Simulation summary

When Ti₃Zn₃N (Fd3̄m) is calculated with DFT (r2SCAN), the net magnetic moment is 0.00 μB per formula unit.

We ran DFT (r2SCAN) on Zr₂TlN MAX phase and found that its net magnetic moment is 0.00 μB per formula unit.